sapphire (aluminum oxide), O-site N (N_O), in the growth limit that most favours this defect by r2SCAN with HSE06 band edges (remark: further charges may be stable) => formation energy with Fermi level at valence band top (charge +2) 0.14 eV, formation energy with Fermi level at valence band top (charge +1) 1.32 eV, formation energy with Fermi level at valence band top (charge 0) 2.48 eV, formation energy with Fermi level at valence band top (charge -1) 5.63 eV
NaVO2F2 (P2_1), F-site S (S_F), Wyckoff 2a (0.36, 0.5, 0.24), at the chemical potential limit that most favors the defect by r2SCAN with HSE06 band edges (remark: further charges may be stable) => formation energy with Fermi level at valence band top (charge +3) -4.01 eV, formation energy with Fermi level at valence band top (charge +2) -1.92 eV, formation energy with Fermi level at valence band top (charge +1) 0.41 eV, formation energy with Fermi level at valence band top (charge -1) 6.34 eV
SrCuSbOSe2 (P2_1/m), missing O atom (v_O), in the growth limit that most favours this defect by r2SCAN with HSE06 band edges (remark: further charges may be stable) => formation energy with Fermi level at valence band top (charge 0) 1.48 eV
beta-mercury sulfide (F-43m), H at an interstitial site (H_i), in the growth limit that most favours this defect by r2SCAN+rVV10 with HSE06 band edges => formation energy with Fermi level at valence band top (charge +1) 0.17 eV, formation energy with Fermi level at valence band top (charge 0) 0.56 eV
ZrGeTe4 (Cmc2_1), Te-site Br (Br_Te), Wyckoff 4a (0, 0.22, 0.42), at the chemical potential limit that most favors the defect by r2SCAN+rVV10 with HSE06 band edges => formation energy with Fermi level at valence band top (charge +1) 0.29 eV, formation energy with Fermi level at valence band top (charge 0) 1.02 eV
MgZn3Se4 (I-42m), Zn vacancy, site 4d at 0 0.5 0.25, in the growth that favours it most by r2SCAN with HSE06 band edges (remark: further charges may be stable) => formation energy with Fermi level at valence band top (charge +2) 1.48 eV, formation energy with Fermi level at valence band top (charge 0) 2.37 eV, formation energy with Fermi level at valence band top (charge -1) 2.72 eV, formation energy with Fermi level at valence band top (charge -2) 4.04 eV
perovskite bismuth indate (Pna2_1), missing Bi atom (v_Bi), in the growth limit that most favours this defect by r2SCAN with HSE06 band edges => formation energy with Fermi level at valence band top (charge -3) 6.88 eV
scandium tungstate (Sc2W3O12) (Pbcn), H at an interstitial site (H_i), in the growth limit that most favours this defect by r2SCAN with HSE06 band edges => formation energy with Fermi level at valence band top (charge +1) -2.35 eV, formation energy with Fermi level at valence band top (charge 0) 2.13 eV, formation energy with Fermi level at valence band top (charge -1) 6.39 eV
HfZrO4 (P21), S on O's site, site 2a at 0.43 0.14 0.37, in the growth that favours it most by r2SCAN with HSE06 band edges (remark: further charges may be stable) => formation energy with Fermi level at valence band top (charge +4) -4.07 eV, formation energy with Fermi level at valence band top (charge +3) -2.10 eV, formation energy with Fermi level at valence band top (charge +2) -1.42 eV, formation energy with Fermi level at valence band top (charge +1) 0.73 eV, formation energy with Fermi level at valence band top (charge 0) 2.25 eV
Li8N2Te (I4_1md), Li-site vanadium, 8b lattice site, (x, y, z) = (0, 0.15, 0.18), growth limit where this defect forms most easily by r2SCAN with HSE06 band edges => formation energy with Fermi level at valence band top (charge +1) 2.94 eV, formation energy with Fermi level at valence band top (charge 0) 5.69 eV, formation energy with Fermi level at valence band top (charge -1) 8.92 eV
Mg5CdS6 (C2/m), Cd-site Li (Li_Cd), in the growth limit that most favours this defect by r2SCAN with HSE06 band edges => formation energy with Fermi level at valence band top (charge +1) 0.62 eV, formation energy with Fermi level at valence band top (charge -1) 0.94 eV
BaYAgSe3 (Cmcm), Sr on Ag's site, in the growth that favours it most by r2SCAN+rVV10 with HSE06 band edges => formation energy with Fermi level at valence band top (charge +1) 2.08 eV, formation energy with Fermi level at valence band top (charge 0) 4.11 eV